- Ir5Ta3 (Cmmm, no. 65): DFT (r2SCAN) net moment 0.00 μB/atom
- Ge6Os7U4 (Im-3m, no. 229): DFT (r2SCAN) net moment 0.43 μB/atom
- Fe3O8 (R-3m, no. 166): r²SCAN+U net moment 0.00 μB/atom
- Co6ReTa6 (R-3m, no. 166): DFT (r2SCAN) net moment 0.00 μB/atom
- Ra2NbVO6 (I4/mmm): r²SCAN+U net moment 0.00 μB/atom
- MnPbSr2Te4 (P2/m, no. 10), on the lattice of Sr2CaPbTe4: optPBE-vdW net moment 0.62 μB/atom
- La2NiGaO6 (C2/m), spins alternating (110) planes: hybrid DFT (HSE06) net moment 0.00 μB/atom
- Mg2MnNb2O8 (C2/c): r²SCAN+U net moment 0.00 μB/atom
- AgCu2F6 (C2/m, no. 12): DFT (r2SCAN) net moment 0.33 μB/atom
- CoFe3Pt2 (C2/m, no. 12): DFT-PBEsol net moment 1.72 μB/atom
- Ba2Na3NpO6 (C2/m, no. 12): DFT (r2SCAN) net moment 0.17 μB/atom
- Ir: DFT-PBE net moment 0.00 μB/atom
- Cs4KMn3Br12 (Im-3m): r²SCAN+U+rVV10 net moment 0.70 μB/atom
- Ba2O3Pb (P21/c, no. 14): DFT (r2SCAN) net moment 0.00 μB/atom
- rock-salt AsSc: r²SCAN+rVV10 net moment 0.00 μB/atom
- Co2Ni7, (11-20) film, about 8 Å thick ({211} on the underlying cubic axes), with Fe for the outermost Ni: DFT (r2SCAN) net moment 1.38 μB/atom
- FePt2Zn (P4/mmm): DFT (r2SCAN) net moment 0.93 μB/atom
- Pu2S6ScTl3 (C2/m, no. 12): r²SCAN+rVV10 net moment 0.00 μB/atom
- B2CoO16S4 (P21/c, no. 14): r²SCAN+U net moment 0.00 μB/atom
- Ga3AlN4 (Cm): hybrid DFT (HSE06) net moment 0.00 μB/atom
- AlFe3V2, (101)-oriented film, about 11 Å thick ({310} on the underlying cubic axes), with Ni for the outermost Fe: DFT-PBEsol (remark: doubtful) net moment 0.04 μB/atom
- GeS3 (C2/m): r²SCAN+rVV10 net moment 0.00 μB/atom
- Hf3O20Ti7 (P2/c, no. 13): hybrid DFT (HSE06) net moment 0.00 μB/atom
- O4RuTa (I41md, no. 109): r²SCANh net moment 0.00 μB/atom
- CdCl6InTi (P312, no. 149), (11-20) slab, 6.6 Å film: HSEsol net moment 0.11 μB/atom
- FMn6O11 (C2, no. 5): r²SCAN+U net moment 0.00 μB/atom
- Ac9BaHN8O (P4/mmm, no. 123): r²SCAN+rVV10 net moment 0.00 μB/atom
- NaEuIrH6 (F-43m): DFT (r2SCAN) net moment 0.78 μB/atom
- F2Sr2Zn (I4/mmm, no. 139): DFT (r2SCAN) net moment 0.00 μB/atom
- As2O6Pd (P-31m, no. 162): DFT (r2SCAN) net moment 0.00 μB/atom
- Gd3O3N (I4132): DFT (r2SCAN) net moment 0.00 μB/atom
- Cu6HfO8 (Fm-3m): r²SCAN+U net moment 0.00 μB/atom